First-principles data

Compound  Space group  Functional  Mixing energy relative to SnS2 and ZrS2 in the P63mc structure [meV atom⁻¹]
ZrSn3S8  Cm  r2SCAN+D3(BJ)  33.32